Simulation summary

## Pt$_3$Ni$_3$Co$_2$ (Immm)
DFT-r2SCAN results
average Bader volume per Co atom: 10.2 Å3
average Bader volume per Ni atom: 10.1 Å3
average Bader volume per Pt atom: 16.6 Å3

## Ag$_2$Th (P6/mmm)
DFT-r2SCAN results
remark: metallic, and in good metals electrons carry most of the heat
Pugh ratio (K/G): 2.38
longitudinal wave velocity: 3.60 km/s
transverse wave speed c$_T$: 1.87 km/s
Debye sound velocity v$_D$: 2.09 km/s
θ$_{Debye}$: 219 K
lower limit of lattice thermal conductivity: 0.51 W/m·K

## Ir$_2$BaP$_2$ (I4/mmm)
DFT-r2SCAN results
interband ε$_2$ at 0.5 eV: 2.9
interband ε$_2$ at 0.75 eV: 3.9
interband ε$_2$ at 1 eV: 9.2
interband ε$_2$ at 1.25 eV: 13
interband ε$_2$ at 1.5 eV: 12
interband ε$_2$ at 2 eV: 10

## ReMgBa$_2$N$_4$ (P2$_1$/m)
DFT-r2SCAN results
remark: without LO-TO splitting
top zone-centre optical mode: 916 cm⁻¹

## Rb$_2$PoSe$_4$ (C2/m)
r²SCAN+rVV10 results
selenium electric field gradient (V$_{zz}$): 50.4 ×10²¹ V/m²
selenium electric field gradient (EFG) asymmetry parameter: 0.70

## Ga$_4$Cu$_2$NiY (R$\bar{3}$m)
DFT-r2SCAN results
λ$_{dip}$ (reflectance): 710 nm
R at the reflectance dip: 46 %

## EuPS$_3$ (P2$_1$/c)
r²SCAN shifted to the HSE06 gap results
refractive index extrapolated to infinite wavelength: 2.26
ion-clamped dielectric constant: 5.09
optical constant n at 589 nm: 2.37
static electronic birefringence: 0.055
optical anisotropy Δn (589 nm): 0.056
ν$_d$: 11

## Zn$_3$Ba$_4$Ge (Pmm2)
DFT-r2SCAN results
ρ: 4.81 g/cm^3

## amorphous Hf80Al20 oxynitride with 48% N
r²SCAN+rVV10 results
remark: a learned potential made the glass
average Al Born effective charge Z*: 2.92 e
average Hf Born effective charge Z*: 4.82 e
average N Born effective charge Z*: -3.19 e
average O Born effective charge Z*: -2.63 e

## Mn2GaB2 (Cmmm)
DFT-r2SCAN results
ρλ product along the least favorable axis: 15.1 ×10⁻¹⁶ Ω m²

## YKP$_4$O$_{12}$ (C2/c), at T = 300 K
DFT-r2SCAN results
lattice thermal conductivity along the a axis within a single 100 nm grain: 1.3 W/m·K
intragrain lattice thermal conductivity along b for a grain size of 100 nm: 1.2 W/m·K
c-axis lattice thermal conductivity of a single 100 nm grain: 1.2 W/m·K

## ZnAg$_2$SiTe$_4$ (I$\bar{4}$)
r²SCAN and r²SCAN+rVV10 results
remark: signs depend on the cell's orientation
r$_{41}$^ion: -0.34 pm/V
r$_{63}$^ion: -0.10 pm/V
r$_{51}$^ion: 0.25 pm/V
r$_{13}$^ion: -0.14 pm/V